DFT results

According to r2SCAN+rVV10, PaO2F (#164) has an enthalpy of formation of -3.89 eV per atom.
According to r2SCAN meta-GGA, KAuF2 (#166) has a net magnetic moment μ of 0.00 Bohr magnetons per atom.
According to r2SCAN meta-GGA, hexagonal trisodium antimonide (biaxially strained by -2% in the (0001) plane) (remark: doubtful) has a lattice parameter c of 9.491 Å and an out-of-plane strain ε_⊥ for the (0001) orientation of 0.175 %. Measurements on unstrained Na3Sb (α, hexagonal, P63/mmc) find a = 5.36, c = 9.5 Å.
According to r2SCAN+rVV10, Li2SiS3 (#9) has a density of 1.99 g cm⁻³ and a cohesive energy per atom of 4.09 eV per atom. When Li2SiS3 (equilibrium orthorhombic, Cmc21) is measured, the density is 1.97 g/cm³ (calculated from lattice parameters).
At the r2SCAN meta-GGA level, anti-La2O3-type trimagnesium dinitride shows a net magnetic moment μ of 0.00 Bohr magnetons per atom.
According to r2SCAN meta-GGA, CsAgBr3 (#221) has a density of 5.01 g cm⁻³.
At the PET-OMAD-S (machine-learned potential) level, CuAl3 (#166) shows a Voigt–Reuss–Hill shear modulus of 25.47 GPa, a Hill-averaged Young's modulus of 69.46 GPa, a stiffness matrix element C11 of 115.1 GPa, a stiffness matrix element C12 of 50.37 GPa, a stiffness matrix element C13 of 78.78 GPa and a stiffness matrix element C33 of 136.9 GPa.
At the Boltzmann equation in r2SCAN level, IrSbS (#31) (temperature: 300) shows an average κ_L (r2SCAN, 300 K) of 27.1 W/(m K).